Computed values

BaAg$_{2}$As$_{2}$ [I4/mmm] | HSE06 with spin-orbit coupling | HSE06 energy gap without minus with spin-orbit interaction: 0.00 eV